Calculated properties

BaGeOF4 [Pbcm] / r²SCAN / distance to the convex hull: 0.0 meV/atom / E_coh per atom: 4.98 eV atom⁻¹ / theoretical density: 5.31 g cm⁻³
AcPaPb2S6 [R3] / r2SCAN+rVV10 / distance to the convex hull: 62 meV/atom / E_coh per atom: 5.02 eV atom⁻¹ / theoretical density: 6.11 g cm⁻³ / formation energy E_f calculated with spin–orbit coupling (SOC): -1.432 eV atom⁻¹
Al3B4O12Sr [R32] / r²SCAN / distance to the convex hull: 64 meV/atom / E_coh per atom: 6.44 eV atom⁻¹ / theoretical density: 3.58 g cm⁻³
BaCaLi2P2 [P-3m1] / r²SCAN / distance to the convex hull: 5 meV/atom / E_coh per atom: 3.49 eV atom⁻¹ / theoretical density: 3.17 g cm⁻³
FNaO4VY [C2/m] / r²SCAN / distance to the convex hull: 37 meV/atom / E_coh per atom: 5.93 eV atom⁻¹ / theoretical density: 3.86 g cm⁻³
RbNa2MoF6 [Pnnm] / r2SCAN+U / distance to the convex hull: 52 meV/atom / theoretical density: 3.60 g cm⁻³
HfNa3Pm3S8 [R-3m] / r2SCAN+rVV10 (remark: 4f levels left out) / distance to the convex hull: 29 meV/atom / theoretical density: 4.27 g cm⁻³ / formation energy E_f calculated with spin–orbit coupling (SOC): -2.029 eV atom⁻¹
AmMo2O7F [P2/c] / r²SCAN / distance to the convex hull: 19 meV/atom / E_coh per atom: 5.66 eV atom⁻¹ / theoretical density: 5.50 g cm⁻³ / formation energy E_f calculated with spin–orbit coupling (SOC): -2.554 eV atom⁻¹